Q: What does DFT (r2SCAN) give for ZnAuTi2 (space group I4/mmm)?
A: The magnetic moment is 0.00 μB per formula unit.

Q: What does optB86b-vdW give for Bi2AuLa (space group P4/nmm)?
A: The magnetic moment is 0.00 μB per formula unit.

Q: What does DFT (r2SCAN) give for HgCoZr (space group P-62m) (remark: doubtful: the cell isn't fully relaxed; another spin order may be lower)?
A: The magnetic moment is 0.87 μB per formula unit.

Task: estimate the DFT-LDA result for TaRhCo4 (space group F-43m).
Answer: magnetic moment 4.97 μB per formula unit

Q: What does DFT (r2SCAN) give for CrCa5N5 (space group Pbcm)?
A: The magnetic moment is 0.00 μB per formula unit.

Q: What does DFT (r2SCAN) give for Th4GeSe3 (space group I4/mmm)?
A: The magnetic moment is 0.00 μB per formula unit.

Task: estimate the DFT (r2SCAN) result for Hf2Al2Ca3SiO12 (space group I-42d).
Answer: magnetic moment 0.00 μB per formula unit

Q: What does DFT (r2SCAN) give for Be4LaKN4 (space group P4/mcc)?
A: The magnetic moment is 0.00 μB per formula unit.

Task: estimate the DFT (r2SCAN) result for Rb3Ti8O17 (space group Cm).
Answer: magnetic moment 1.00 μB per formula unit

Q: What does HSE06+D3(BJ) give for V4Se7S (space group P3m1) (remark: another spin order may be lower)?
A: The magnetic moment is 4.66 μB per formula unit.

Q: What does DFT (r2SCAN) give for OsMo2B2 (space group Pnnm)?
A: The magnetic moment is 0.00 μB per formula unit.

Q: What does DFT (r2SCAN) give for LiScHfS3 (space group P3m1)?
A: The magnetic moment is 0.00 μB per formula unit.

Task: estimate the r2SCAN+rVV10 result for TaNCl2 (space group C2/m).
Answer: magnetic moment 0.00 μB per formula unit

Q: What does DFT (r2SCAN) give for Co2YSi2 (space group C2/m) (remark: the magnetic order is undecided)?
A: The magnetic moment is 0.00 μB per formula unit.

Q: What does DFT (r2SCAN) give for SnSc4O (space group C2/c)?
A: The magnetic moment is 0.00 μB per formula unit.

Task: estimate the DFT (r2SCAN) result for Hf3MgN (space group Cmcm).
Answer: magnetic moment 0.00 μB per formula unit